Computed values

1. KAu2 Laves phase (space group P63/mmc): LDA total spin moment per formula unit 0.00 μB